{"compound": "Zn4GeSi3P8", "space_group": "P-4", "method": "PBE", "unit cell volume [Å³]": 315.5, "number of formula units Z": 1}